First-principles data

formula, space group, method, result
La4Pd5Cu2, #10, r²SCAN, La 5d partial density of states at the Fermi level per eV per La atom 0.72; La 4f partial density of states at the Fermi level per eV per La atom 0.061; Pd 4d partial density of states at the Fermi level per eV per Pd atom 0.13; Cu 3d partial density of states at the Fermi level per eV per Cu atom 0.088
Rb2Pa2PuTe6, #12, r²SCAN+rVV10, Pa 6d partial density of states at the Fermi level per eV per Pa atom 0.26; Pa 5f partial density of states at the Fermi level per eV per Pa atom 1.23; Pu 6d partial density of states at the Fermi level per eV per Pu atom 0.14; Pu 5f partial density of states at the Fermi level per eV per Pu atom 2.34; Te 5s partial density of states at the Fermi level per eV per Te atom 0.002; Te 5p partial density of states at the Fermi level per eV per Te atom 0.020
CaMg11Rh, #12, r²SCAN, Ca 3d partial density of states at the Fermi level per eV per Ca atom 1.08; Rh 4d partial density of states at the Fermi level per eV per Rh atom 0.48
SrPt2GaSn, P21/m, r²SCAN, Sr 4d partial density of states at the Fermi level per eV per Sr atom 0.53; Pt 5d partial density of states at the Fermi level per eV per Pt atom 0.31; Ga 4s partial density of states at the Fermi level per eV per Ga atom 0.045; Ga 4p partial density of states at the Fermi level per eV per Ga atom 0.70; Sn 5s partial density of states at the Fermi level per eV per Sn atom 0.082; Sn 5p partial density of states at the Fermi level per eV per Sn atom 0.53
SrNiCuSi2, #119, r²SCAN, Sr 4d partial density of states at the Fermi level per eV per Sr atom 0.48; Ni 3d partial density of states at the Fermi level per eV per Ni atom 0.76; Cu 3d partial density of states at the Fermi level per eV per Cu atom 0.16; Si 3p partial density of states at the Fermi level per eV per Si atom 0.47
WPd4Pt4, #139, r²SCAN, W 5d partial density of states at the Fermi level per eV per W atom 0.63; Pd 4d partial density of states at the Fermi level per eV per Pd atom 0.90; Pt 5d partial density of states at the Fermi level per eV per Pt atom 0.87
La4Ni4Bi3Sb5, #115, r²SCAN+rVV10, Sb 5p partial density of states at the Fermi level per eV per Sb atom 0.44
AgPd2AuO4, #10, r²SCAN, Ag 4d partial density of states at the Fermi level per eV per Ag atom 0.034; Pd 4d partial density of states at the Fermi level per eV per Pd atom 0.083; Au 5d partial density of states at the Fermi level per eV per Au atom 0.11; O 2p partial density of states at the Fermi level per eV per O atom 0.043
CaAgSn, #187, r²SCAN, Ca 3d partial density of states at the Fermi level per eV per Ca atom 0.18; Ag 4d partial density of states at the Fermi level per eV per Ag atom 0.045; Sn 5s partial density of states at the Fermi level per eV per Sn atom 0.010; Sn 5p partial density of states at the Fermi level per eV per Sn atom 0.39
CoSbAs, Pmn21, r²SCAN, Co 3d partial density of states at the Fermi level per eV per Co atom 0.46; Sb 5s partial density of states at the Fermi level per eV per Sb atom 0.016; Sb 5p partial density of states at the Fermi level per eV per Sb atom 0.18; As 4s partial density of states at the Fermi level per eV per As atom 0.015; As 4p partial density of states at the Fermi level per eV per As atom 0.15
Ni3PdGa3Al, R3, r²SCAN, Ni 3d partial density of states at the Fermi level per eV per Ni atom 0.37; Pd 4d partial density of states at the Fermi level per eV per Pd atom 0.14; Ga 4s partial density of states at the Fermi level per eV per Ga atom 0.042; Ga 4p partial density of states at the Fermi level per eV per Ga atom 0.21; Al 3p partial density of states at the Fermi level per eV per Al atom 0.18
LaSc2Pd, P4/mmm, r²SCAN, La 5d partial density of states at the Fermi level per eV per La atom 0.56; La 4f partial density of states at the Fermi level per eV per La atom 0.081; Sc 3d partial density of states at the Fermi level per eV per Sc atom 0.52; Pd 4d partial density of states at the Fermi level per eV per Pd atom 0.10
rhodium(IV) oxide, #205, r²SCAN, Rh 4d partial density of states at the Fermi level per eV per Rh atom 0.48; O 2p partial density of states at the Fermi level per eV per O atom 0.25
AcNiGa2, #65, r²SCAN, Ac 6d partial density of states at the Fermi level per eV per Ac atom 0.81; Ac 5f partial density of states at the Fermi level per eV per Ac atom 0.11; Ni 3d partial density of states at the Fermi level per eV per Ni atom 0.51; Ga 4s partial density of states at the Fermi level per eV per Ga atom 0.020; Ga 4p partial density of states at the Fermi level per eV per Ga atom 0.56
SrCaCu4Ge2, #187, r²SCAN, Sr 4d partial density of states at the Fermi level per eV per Sr atom 0.40; Ca 3d partial density of states at the Fermi level per eV per Ca atom 0.35; Cu 3d partial density of states at the Fermi level per eV per Cu atom 0.076; Ge 4s partial density of states at the Fermi level per eV per Ge atom 0.029; Ge 4p partial density of states at the Fermi level per eV per Ge atom 0.29
Pr3AlN, #221, r²SCAN+rVV10, Pr 5d partial density of states at the Fermi level per eV per Pr atom 0.55; Al 3p partial density of states at the Fermi level per eV per Al atom 0.035; N 2p partial density of states at the Fermi level per eV per N atom 0.044
PuPt, Cmcm, r²SCAN, Pu 6d partial density of states at the Fermi level per eV per Pu atom 0.58; Pu 5f partial density of states at the Fermi level per eV per Pu atom 0.76; Pt 5d partial density of states at the Fermi level per eV per Pt atom 0.15
Ca2Pt2O7, #227, r²SCAN, Ca 3d partial density of states at the Fermi level per eV per Ca atom 0.076; Pt 5d partial density of states at the Fermi level per eV per Pt atom 0.54; O 2p partial density of states at the Fermi level per eV per O atom 0.58
As2Te5, #12, r²SCAN+rVV10, As 4s partial density of states at the Fermi level per eV per As atom 0.009; As 4p partial density of states at the Fermi level per eV per As atom 0.025; Te 5s partial density of states at the Fermi level per eV per Te atom 0.003; Te 5p partial density of states at the Fermi level per eV per Te atom 0.040
YMgPt, #62, r²SCAN, Y 4d partial density of states at the Fermi level per eV per Y atom 0.74; Pt 5d partial density of states at the Fermi level per eV per Pt atom 0.13
In5Bi, #65, r²SCAN, In 5s partial density of states at the Fermi level per eV per In atom 0.11; In 5p partial density of states at the Fermi level per eV per In atom 0.28; Bi 6s partial density of states at the Fermi level per eV per Bi atom 0.044; Bi 6p partial density of states at the Fermi level per eV per Bi atom 0.49
La2Pd2SiAs, #187, r²SCAN, La 5d partial density of states at the Fermi level per eV per La atom 0.36; La 4f partial density of states at the Fermi level per eV per La atom 0.056; Pd 4d partial density of states at the Fermi level per eV per Pd atom 0.25; Si 3p partial density of states at the Fermi level per eV per Si atom 0.74; As 4s partial density of states at the Fermi level per eV per As atom 0.008; As 4p partial density of states at the Fermi level per eV per As atom 0.26
La3RuSn, #2, r²SCAN, La 5d partial density of states at the Fermi level per eV per La atom 0.79; La 4f partial density of states at the Fermi level per eV per La atom 0.084; Ru 4d partial density of states at the Fermi level per eV per Ru atom 0.36; Sn 5s partial density of states at the Fermi level per eV per Sn atom 0.024; Sn 5p partial density of states at the Fermi level per eV per Sn atom 0.23
Co2Ni2Ir5, C2/m, r²SCAN, Co 3d partial density of states at the Fermi level per eV per Co atom 1.06; Ni 3d partial density of states at the Fermi level per eV per Ni atom 0.88; Ir 5d partial density of states at the Fermi level per eV per Ir atom 0.94
InGe2SbTe5, #156, r²SCAN+rVV10, Te 5s partial density of states at the Fermi level per eV per Te atom 0.010; Te 5p partial density of states at the Fermi level per eV per Te atom 0.30
MgAg14Sb, #38, r²SCAN, Ag 4d partial density of states at the Fermi level per eV per Ag atom 0.035; Sb 5s partial density of states at the Fermi level per eV per Sb atom 0.047; Sb 5p partial density of states at the Fermi level per eV per Sb atom 0.44
SrAu3Zn2, #63, r²SCAN, Sr 4d partial density of states at the Fermi level per eV per Sr atom 0.45; Au 5d partial density of states at the Fermi level per eV per Au atom 0.048; Zn 3d partial density of states at the Fermi level per eV per Zn atom 0.006
Y5Rh3, #2, r²SCAN, Y 4d partial density of states at the Fermi level per eV per Y atom 0.83; Rh 4d partial density of states at the Fermi level per eV per Rh atom 0.25
Ca2PtZn, #11, r²SCAN, Ca 3d partial density of states at the Fermi level per eV per Ca atom 0.45; Pt 5d partial density of states at the Fermi level per eV per Pt atom 0.15; Zn 3d partial density of states at the Fermi level per eV per Zn atom 0.006
CoIn3, #136, r²SCAN, Co 3d partial density of states at the Fermi level per eV per Co atom 0.47; In 5s partial density of states at the Fermi level per eV per In atom 0.024; In 5p partial density of states at the Fermi level per eV per In atom 0.12
Ag2IrO4, #12, r²SCAN, Ag 4d partial density of states at the Fermi level per eV per Ag atom 0.18; Ir 5d partial density of states at the Fermi level per eV per Ir atom 1.08; O 2p partial density of states at the Fermi level per eV per O atom 0.37
PrNi2Sb2, #139, r²SCAN, Pr 5d partial density of states at the Fermi level per eV per Pr atom 0.46; Ni 3d partial density of states at the Fermi level per eV per Ni atom 0.38; Sb 5s partial density of states at the Fermi level per eV per Sb atom 0.020; Sb 5p partial density of states at the Fermi level per eV per Sb atom 0.20